First-principles data

Formula; Space group; Functional; Result
RuOsP4; P2/m; r2SCAN meta-GGA; "mean Bader effective charge QB of Ru 0.18 e; mean Bader effective charge QB of Os 0.15 e; mean Bader effective charge QB of P -0.08 e"
La4SbS3; Pmmm; r2SCAN+rVV10; "mean Bader effective charge QB of La 1.58 e; mean Bader effective charge QB of Sb -1.67 e; mean Bader effective charge QB of S -1.55 e"
SnFeHf; P-62m; r2SCAN meta-GGA; "mean Bader effective charge QB of Hf 1.38 e; mean Bader effective charge QB of Fe -0.85 e; mean Bader effective charge QB of Sn -0.53 e"
Pd2Sc2Ge; C2/c; r2SCAN meta-GGA; "mean Bader effective charge QB of Sc 1.59 e; mean Bader effective charge QB of Pd -1.08 e; mean Bader effective charge QB of Ge -1.02 e"
Nb3Se5Cl7; P21/m; r2SCAN+rVV10; "mean Bader effective charge QB of Nb 1.85 e; mean Bader effective charge QB of Se -0.28 e; mean Bader effective charge QB of Cl -0.60 e"
PbYbBr4; P2/m; r2SCAN+rVV10; "mean Bader effective charge QB of Pb 1.16 e; mean Bader effective charge QB of Yb 1.56 e; mean Bader effective charge QB of Br -0.68 e"
Pd3Sr2Ba2; C2/m; r2SCAN meta-GGA; "mean Bader effective charge QB of Ba 1.13 e; mean Bader effective charge QB of Sr 1.17 e; mean Bader effective charge QB of Pd -1.53 e"
Na5Pr4Si4O16F; I-4; r2SCAN meta-GGA; "mean Bader effective charge QB of Na 0.89 e; mean Bader effective charge QB of Pr 2.28 e; mean Bader effective charge QB of Si 3.29 e; mean Bader effective charge QB of O -1.62 e; mean Bader effective charge QB of F -0.86 e"
MoW2Te2Se4; P3m1; r2SCAN+rVV10; "mean Bader effective charge QB of W 0.93 e; mean Bader effective charge QB of Mo 1.09 e; mean Bader effective charge QB of Te -0.33 e; mean Bader effective charge QB of Se -0.58 e"
AlCu2Y3; P4/mmm; r2SCAN meta-GGA; "mean Bader effective charge QB of Y 1.47 e; mean Bader effective charge QB of Cu -1.51 e; mean Bader effective charge QB of Al -1.39 e"
Ag2Rb3F9; P-3m1; r2SCAN meta-GGA; "mean Bader effective charge QB of Rb 0.92 e; mean Bader effective charge QB of Ag 1.52 e; mean Bader effective charge QB of F -0.64 e"
C22H19CuN3O5S; P1; r2SCAN+rVV10; "mean Bader effective charge QB of N -1.38 e; mean Bader effective charge QB of H 0.11 e; mean Bader effective charge QB of Cu 1.13 e; mean Bader effective charge QB of C 0.19 e; mean Bader effective charge QB of O -1.29 e; mean Bader effective charge QB of S 3.21 e"